Simulation summary

* lanthanum nickel gallium phosphide La2Ni4GaP3 (space group P-4m2, #115): r2SCAN band centre from the Fermi level (filled shells, Ga 4s) -6.76 eV, electrons per atom (filled shells, Ga 4p) 2.2, electrons per atom (filled shells, P 3p) 3.8, band centre from the Fermi level (filled shells, P 3p) -4.20 eV
* CSbY2 (space group P6_3/mmc, #194): r2SCAN band centre from the Fermi level (filled shells, Sb 5p) -2.50 eV